Ca2 Cu1 Fe1 O4 (Imma) by r2SCAN+rVV10 -> net magnetic moment 0.00 μB/formula unit
In1 Ni3 (Pm-3m) by HSE06 hybrid DFT -> total magnetic moment per formula unit 1.39 μB
Hf1 In2 O5 (Pnma) by r2SCAN meta-GGA -> magnetic moment 0.00 μB/formula unit
Zr2NbCN2 (I4/mmm) by r2SCAN meta-GGA -> total magnetic moment 0.00 μB per formula unit
Ag1 Ti1 (Pmma) by r2SCAN meta-GGA (remark: another spin order may be lower) -> magnetic moment 1.32 μB per formula unit
Rb2Cu3ScF12 (P1) by r2SCAN meta-GGA (remark: the magnetic order is undecided) -> total spin moment per formula unit 1.13 μB
Ge1 O5 W1 (P4/n) by r2SCAN+U+rVV10 -> magnetic moment 0.00 μB per formula unit
In1 Sb1 Te3 (Pnma) by r2SCAN+rVV10 -> net moment 0.00 μB/formula unit